DFT results

## vertical indium monoselenide/GeBi2Te4 heterostructure of monolayers
HSE06 with r2SCAN's spin-orbit shift results
calculated band gap Eg of the top layer: 2.39 eV